DFT results

crystal	system	method	result
R-3m RbLaO2(0001) on F-43m BP(111)A, fit 3	-	r²SCAN+rVV10 with HSE06 band edges	valence band offset Ev(RbLaO2) − Ev(BP) 0.735 eV; conduction band offset Ec(RbLaO2) − Ec(BP) 3.53 eV
Si	(C_Si–S_Si) defect complex	HSE06	total magnetic moment in charge state +1 1 Bohr magnetons; total magnetic moment in charge state 0 0 Bohr magnetons